{"compound": "LaAuO2", "space_group": "R-3m", "method": "r2SCAN meta-GGA", "ab-plane effective electron mass [m0]": 0.38, "electron mass parallel to the c-axis [m0]": 1.0}
{"compound": "SrCu₃Sb₂", "space_group": "C2/m", "method": "r2SCAN meta-GGA", "avg. Bader vol. (Sr) [Å^3]": 20.3, "avg. Bader vol. (Cu) [Å^3]": 14.5, "avg. Bader vol. (Sb) [Å^3]": 31.5}
{"compound": "tin(IV) sulfate", "space_group": "C2/m", "experiment": "Sn(SO4)2 (phase not stated): formation enthalpy -389.4 kcal/mol (298 K)", "method": "r2SCAN+rVV10", "E_hull [meV/atom]": 106, "energy of cohesion [eV per atom]": 4.34, "density ρ [g/cm3]": 3.64, "spin-orbit-corrected formation energy per atom [eV per atom]": -1.396}
{"compound": "K₂TiSb₂Se₆", "space_group": "C2/m", "method": "r2SCAN+rVV10", "n(Sb 5p) per atom summed over filled states": 2.4, "n(Se 4p) per atom summed over filled states": 4.7, "DOS-weighted average of E − E_VBM over occupied Se 4p states [eV]": -2.90}